Computed values

Compound  Symmetry  System  Method  Remark  Result
alpha-alumina  R-3c  substitutional germanium on the aluminum site neighboring substitutional germanium on the aluminum site  r2SCAN meta-GGA  -  (+2/0) level relative to the valence band maximum 4.26 eV; (0/−2) level relative to the valence band maximum 5.27 eV
HfO2  Pca21  Ti on Hf's site next to interstitial H  r2SCAN meta-GGA  -  (+2/+1) level relative to the valence band maximum -0.16 eV; (+1/0) level relative to the valence band maximum 2.98 eV; (0/−2) level relative to the valence band maximum 3.49 eV; (−2/−3) level relative to the valence band maximum 4.41 eV
Bi1 Sb3 Se6  P21/m  substitutional tin on the bismuth site  r2SCAN+rVV10 with HSE06 band edges  -  (0/−1) level relative to the valence band maximum 0.00 eV; (0/−1) level's depth below the conduction band minimum 0.83 eV
MgCdSe2  P3m1  F on Se's site, site 1b at 1/3 2/3 0.11  r2SCAN+rVV10 with HSE06 band edges  further charges may be stable  (+1/−1) level relative to the valence band maximum 1.99 eV; (+1/−1) level's depth below the conduction band minimum 0.37 eV
aluminum nitride  -  substitutional zirconium on the aluminum site neighboring substitutional zirconium on the aluminum site  HSE06 hybrid DFT  -  (+2/+1) level relative to the valence band maximum 3.46 eV; (+2/+1) level's depth below the conduction band minimum 2.14 eV; (+1/0) level relative to the valence band maximum 4.05 eV; (+1/0) level's depth below the conduction band minimum 1.55 eV; (0/−1) level relative to the valence band maximum 4.78 eV; (0/−1) level's depth below the conduction band minimum 0.82 eV
Cu3 Nb1 S2 Se2  Cmm2  sulfur-site vacancy  HSE06 hybrid DFT  -  (+1/0) level relative to the valence band maximum 0.83 eV; (+1/0) level's depth below the conduction band minimum 1.49 eV; (0/−1) level relative to the valence band maximum 2.19 eV; (0/−1) level's depth below the conduction band minimum 0.12 eV
InGaZnO4  P2/m  Zn on Ga's site next to a vacancy of Ga, an ordered alloy  r2SCAN meta-GGA  Zn_Ga–v_Ga(-4) may not be converged  (−3/−4) level relative to the valence band maximum 1.60 eV
a-ZrSiO (atomic ratio Zr:Si:O = 16.7:16.7:66.7)  -  substitutional chlorine on the oxygen site, mean over sites  HSE06 hybrid DFT  this method failed its lab check; a learned potential made the glass; the carrier often lies away from the defect  (+1/−1) level relative to the valence band maximum 4.39 eV; (+1/−1) level's depth below the conduction band minimum 1.17 eV
copper(III) oxide  Fdd2  substitutional vanadium on the copper site  r2SCAN with HSE06 band edges  further charges may be stable  (+2/+1) level relative to the valence band maximum 1.21 eV
a-SiNO (atomic ratio Si:N:O = 40:40:20)  -  substitutional phosphorus on the silicon site, mean over sites  r2SCAN meta-GGA  the same calculation in HSE06 failed its lab check in oxides; a learned potential made the glass  (+1/0) level relative to the valence band maximum 2.55 eV; (0/−1) level relative to the valence band maximum 2.16 eV; (+1/−1) level relative to the valence band maximum 2.36 eV
a-ZrO (atomic ratio Zr:O = 33.3:66.7)  -  silver in an interstitial position, mean over sites  r2SCAN meta-GGA  the same calculation in HSE06 failed its lab check; a learned potential made the glass  (+2/+1) level relative to the valence band maximum 0.42 eV; (+1/0) level relative to the valence band maximum 3.45 eV; (0/−1) level relative to the valence band maximum 3.18 eV; (+1/−1) level relative to the valence band maximum 3.32 eV
high-temperature germanium disulfide  -  antisite germanium on the sulfur sublattice, site 4e at 0.33 0.03 0.8  HSE06 hybrid DFT  -  (+2/0) level relative to the valence band maximum 1.02 eV; (+2/0) level's depth below the conduction band minimum 2.45 eV; (0/−1) level relative to the valence band maximum 2.33 eV; (0/−1) level's depth below the conduction band minimum 1.14 eV; (−1/−2) level relative to the valence band maximum 2.44 eV; (−1/−2) level's depth below the conduction band minimum 1.03 eV
C3H3InO6  P63  interstitial O  HSE06 hybrid DFT  -  (+1/0) level relative to the valence band maximum 0.91 eV; (+1/0) level's depth below the conduction band minimum 5.89 eV; (0/−1) level relative to the valence band maximum 3.21 eV; (0/−1) level's depth below the conduction band minimum 3.59 eV; (−1/−2) level relative to the valence band maximum 4.21 eV; (−1/−2) level's depth below the conduction band minimum 2.59 eV
Zn5TeSe4  I-4m2  F on Te's site  DD-RSH-CAM  -  (+1/−1) level relative to the valence band maximum 1.81 eV; (+1/−1) level's depth below the conduction band minimum 0.80 eV
Ag2 Hg1 S1 Sn1 Te3  Cm  substitutional fluorine on the sulfur site  r2SCAN+rVV10 with HSE06 band edges  further charges may be stable  (+1/−1) level relative to the valence band maximum 0.54 eV; (+1/−1) level's depth below the conduction band minimum 0.01 eV
magnesium cyanamide  P63/mmc  substitutional oxygen on the nitrogen site  DD-RSH-CAM  -  (+1/0) level relative to the valence band maximum 4.14 eV; (+1/0) level's depth below the conduction band minimum 2.47 eV; (0/−1) level relative to the valence band maximum 4.43 eV; (0/−1) level's depth below the conduction band minimum 2.18 eV